Computed values

* Ga$_4$As$_3$Bi (P$\bar{4}$3m): SG4 conventional cell volume 197.1 Å³, number of formula units Z 1
* Ni$_5$Pt$_3$ (P4/mmm): r²SCAN cell volume V 100.0 Å³, number of atoms in the cell 8
* fluorite CeO$_2$: MACE-MPA-0 (machine-learned potential) unit-cell volume (Z = 4) 162.9 Å³
* GdFeCoSi$_2$ (I$\bar{4}$m2): r²SCAN volume of the unit cell 149.5 Å³, number of atoms in the cell 10
* In2AlN3 (I-4m2): r²SCAN cell volume V (Z = 2) 164.4 Å³
* Mg$_2$LaPt$_2$ (Fmmm): SCAN+rVV10 unit cell volume (Z = 4) 411.5 Å³
* Mn$_3$CrS$_3$Cl$_3$ (C2/m): PBE volume of the conventional unit cell (Z = 4) 852.4 Å³
* MnCo5Sb (P4/mmm): MACE-MPA-0 (machine-learned potential) unit cell volume 91.08 Å³, number of formula units Z 1, volume per atom 13.01 Å³
* NbTaMo$_4$ (Cmm2): r²SCAN conventional cell volume 196.0 Å³, number of atoms in the cell 12
* SnSi4Ge5 (I-4m2): PBEsol cell volume V (20 atoms) 450.8 Å³
* WMoSi$_4$ (Cmme): PBEsol unit cell volume (24 atoms) 320.0 Å³
* CoPtAl$_2$ (Pmc2$_1$): PET-OMat-S (machine-learned potential) cell volume V 111.8 Å³, number of atoms in the cell 8
* RbIO$_3$ (Pmn2$_1$): r²SCAN conventional cell volume 187.1 Å³, number of formula units Z 2
* InScO$_3$ (P6$_3$/mmc): PBEsol cell volume V 127.8 Å³, number of formula units Z 2, volume per atom 12.78 Å³
* Cu2ThTe3 (Cmcm): r2SCAN+rVV10 cell volume V 619.9 Å³, number of atoms in the cell 24, volume per atom 25.83 Å³
* AuCu3 (Pmm2): PET-OMAD-S (machine-learned potential) cell volume (Z = 1) 51.72 Å³
* SrPdZnGe$_2$ (I$\bar{4}$m2): r²SCAN cell volume V (10 atoms) 197.8 Å³
* ZrTiPSe2 (P2/m): vdW-DF3-opt1 unit cell volume (Z = 2) 202.8 Å³, volume per atom 20.28 Å³
* FeNi$_2$W (P4/mmm): PBEsol unit cell volume (4 atoms) 45.66 Å³
* C15 ZrCo2 (Fd-3m): PBEsol volume of the conventional unit cell (Z = 8) 314.2 Å³
* NbSi$_3$C$_4$ (Cm): r²SCAN cell volume V 181.4 Å³, number of atoms in the cell 16
* TiOTe (P4/nmm): r2SCAN+rVV10 unit cell volume 106.6 Å³, number of atoms in the cell 6, volume per atom 17.76 Å³
* TlAcOBr$_2$ (P4/nmm): r2SCAN+rVV10 conventional cell volume 312.6 Å³, number of atoms in the cell 10
* hcp Al: CHGNet 0.3.0 (machine-learned potential) cell volume V (2 atoms) 33.24 Å³
* AuCu3-type LuPd$_3$: PET-OMAD-S (machine-learned potential) volume of the unit cell (Z = 1) 65.12 Å³, volume per atom 16.28 Å³
* DyTi$_2$Ga$_4$ (I4/mmm): r²SCAN cell volume 246.5 Å³, number of atoms in the cell 14
* YCu2Sb2O4Se2 (I4/mmm): r2SCAN+rVV10 unit cell volume 346.1 Å³, number of atoms in the cell 22, volume per atom 15.73 Å³
* KNa2AuO2 (Pnnm): N12 unit cell volume 216.2 Å³, number of atoms in the cell 12, volume per atom 18.02 Å³
* Be2SnSiN4 (Pc): r²SCAN unit cell volume 153.9 Å³, number of formula units Z 2
* BPO$_4$ (P2$_1$/c): r2SCAN+rVV10 volume of the unit cell 637.4 Å³, number of atoms in the cell 48
* Pd$_6$Cu$_2$Zn (Fmmm): HSE12s conventional cell volume (36 atoms) 509.6 Å³
* Ca$_3$Mn$_2$Si$_3$O$_{12}$ (C2/c): HSE06 unit cell volume (160 atoms) 1757 Å³